At the HSE06 level, Rb<sub>2</sub>AgBiI<sub>6</sub> [Fm-3m] shows a formation enthalpy of -0.91 eV/atom. According to MS2, ordered MoS<sub>0.5</sub>Se<sub>1.5</sub> [P-6m2] (+0.75% equibiaxial strain in (0001)) has an average electron effective mass of 0.71 m0. According to HSE06, TlYF6 [P-6m2] has a theoretical energy gap of 3.63 eV. According to PBEsol, δ-Al<sub>3</sub>Ni<sub>2</sub> ([0001] axis strained uniaxially by +1%) has a room-temperature resistivity of 5.2 μΩ·cm. At the r2SCAN level, TbTh<sub>2</sub>Al<sub>6</sub> [P6/mmm] shows a ρ<sub>calc</sub> of 6.45 g/cm3 and a DOS at the Fermi level of 0.438 per eV per atom. At the TASK level, K3Sb [P63/mmc] shows a theoretical lowest direct bandgap of 2.191 eV. When K3Sb (P63/mmc) is measured, the band gap is 1.1 eV (α). At the HSE (33% exact exchange) defect energies in mass action level, GaAs incorporating 42% GaP and 10^19.3 zinc atoms per cm³, grown at 1000 °C with anion share 0.6 under a hydrogen pressure of 10^−1 bar and subsequently heat-treated at 475 °C shows a log10 p (cm^-3) of 19.30 and a supersaturation in energy terms of -0.369 eV. According to r2SCAN+rVV10, La<sub>3</sub>Ni<sub>4</sub>Ge<sub>2</sub>Si<sub>2</sub> [I4/mmm] has a net spin moment of 0.00 μB/atom. According to DD-r2SCANH with spin-orbit coupling, Na<sub>2</sub>TaVO<sub>6</sub> [R3] has a minimum direct energy gap less the fundamental gap with the dielectric-dependent hybrid DD-r²SCANH of 0.03 eV. According to PBEsol, WGeC<sub>2</sub> [P3m1] has a Debye temperature derived from elastic moduli of 457.6 K. According to r2SCAN+D3(BJ), CaCd<sub>2</sub>P<sub>2</sub> [P-3m1] (at the lattice parameters of CaZn<sub>2</sub>P<sub>2</sub>) has an average electron effective mass of 0.48 m0. At the r2SCAN level, CBTS (BaCu<sub>2</sub>SnS<sub>4</sub>) [P3<sub>1</sub>21] shows a ρ<sub>calc</sub> of 4.58 g/cm3, an energy relative to competing phases of -14 meV/atom and an energy of cohesion of 4.08 eV/atom. In the lab, BaCu2SnS4 (trigonal, P31) shows a density of 4.616 g/cm³ (single crystal, calculated from X-ray cell).